Calculated properties

MgNi2O3 (No. 71), partner: Mg(0001) / DFT-r2SCAN / work of adhesion to Mg(0001) by r2SCAN: 1.41 J/m² / wetting ratio with Mg(0001) by r2SCAN: 1.156 / energy of the interface with Mg(0001) by r2SCAN: 0.34 J/m²